Calculations on Pm-3m NbRh3(100) on F-43m CdS(100) with r2SCAN+rVV10 (remark: this method failed a lab check: work of separation) yield a work of separation per unit area of 2.68 J m⁻².
Calculations on Mo3ScKO8 in #186 with r2SCAN+U yield a cell volume per atom of 15.8 Å3/atom.
Calculations on Pt2Ba3O9 in #167 with r²SCAN yield a density of states at the Fermi level of 0.29 per eV per atom.
With G0W0@r2SCAN, we obtain for Be2LiCsI3BrCl2 in #1 a minimum direct G0W0 band gap (r2SCAN starting point) of 7.01 eV and a difference between the direct and fundamental band gaps (G0W0 from r2SCAN) of 0.08 eV.